DFT results

Calculations on InTaO3 (R-3) with r2SCAN yield a magnetic moment of 0.00 μB per atom.

Calculations on KTlPuBr6 (P-31c) with r²SCAN+rVV10 yield a magnetic moment of 0.44 μB per atom.

With PBEsol+U, we obtain for NiY2GeO6 (R-3) a magnetic moment of 0.20 μB per atom.

Calculations on Rb2PbRh3F12 (R-3m) with r2SCAN yield a magnetic moment of 0.06 μB per atom.

Calculations on Ti4O7 (P-1) with PBE+D3 yield a magnetic moment of 0.07 μB per atom.

With r2SCAN, we obtain for ordered Hg0.25Zn0.75Te (I-42m) a magnetic moment of 0.00 μB per atom.

Calculations on Sc3MnRh4 (R-3m) with r2SCAN yield a magnetic moment of 0.57 μB per atom.

With r2SCAN, we obtain for Ti8CoGa2 (Immm) a magnetic moment of 0.00 μB per atom.